DFT results

Task: estimate the GGA-PBEsol result for HfTa7N8 (space group Cmmm).
Answer: unit-cell volume (32 atoms) 339.0 Å³

Q: What does SevenNet-l3i5 (machine-learned potential) give for SrCa2NP (space group P4/mmm)?
A: The volume of the conventional unit cell is 114.4 Å³ and the number of atoms in the cell is 5.

Q: What does r²SCAN+rVV10 give for Bi2Sr (space group P2_1/m)?
A: The cell volume V is 202.9 Å³ and the number of atoms in the cell is 6.

Q: What does HSE give for FeNTi (space group P4/nmm)?
A: The unit cell volume is 63.82 Å³ and the number of formula units Z is 2.

Q: What does r²SCAN give for Rh5W (space group Amm2)?
A: The cell volume V is 168.1 Å³ and the number of formula units Z is 2.

Q: What does GGA-PBEsol give for MgCdSe2 (space group Cm)?
A: The conventional cell volume is 217.2 Å³ and the number of formula units Z is 2.

Q: What does r²SCAN+rVV10 give for silver orthothiophosphate (space group C2)?
A: The unit cell volume is 332.8 Å³ and the number of formula units Z is 2.

Task: estimate the r²SCAN result for MgO5Sn2 (space group Cmcm).
Answer: unit-cell volume 415.4 Å³, number of atoms in the cell 32 and volume per atom 12.98 Å³